Computed values

DFT-PBEsol gives InGa₂TiP₄ in P4̄2m a net magnetic moment μ of 0.10 μB/atom.
r²SCAN+rVV10 gives Ta₄AgSe₂ in I4/mmm a net magnetic moment μ of 0.00 μB/atom.
DFT-r2SCAN predicts that RhVO4 in Pnc2 has a net magnetic moment μ of 0.00 μB/atom.
DFT-PBEsol gives CoPtCu(100) surface in I4mm (4.0 Å film) a net magnetic moment μ of 0.75 μB/atom.
r²SCAN+rVV10 predicts that SbI₂F in P1̄ has a net magnetic moment μ of 0.00 μB/atom.
DFT-r2SCAN gives CrIrO₄ in I4₁md (remark: the magnetic order is undecided) a net magnetic moment μ of 0.19 μB/atom.
HSE06+D3 predicts that indium monoselenide (InSe) in R3m has a net magnetic moment μ of 0.00 μB/atom.
r²SCAN+rVV10 gives Cs₄Y₃NpTe₈ in R3̄m a net magnetic moment μ of 0.25 μB/atom.
r²SCAN+U gives Cs₃Na₂VF₉ in C2/m a net magnetic moment μ of 0.07 μB/atom.
r²SCAN+U predicts that CaMnO(SeO₃) in R3̄ has a net magnetic moment μ of 0.00 μB/atom.
r²SCAN+rVV10 predicts that ordered GeSe₀.₅S₀.₅ in R3m has a net magnetic moment μ of 0.00 μB/atom.
r²SCAN+U gives Cu(AsF₆)F in Imma a net magnetic moment μ of 0.00 μB/atom.
DFT-HSE06 predicts that Mn₃PbGe₂ in P6/mmm has a net magnetic moment μ of 1.49 μB/atom.
DFT-r2SCAN predicts that VPd₁₂Ag₃ in P4/mmm has a net magnetic moment μ of 0.00 μB/atom.
DFT-r2SCAN predicts that AgRuO₄ in I4₁/a has a net magnetic moment μ of 0.00 μB/atom.
DFT-HSE06 gives BaSrTi2O6 in P4/mmm a net magnetic moment μ of 0.00 μB/atom.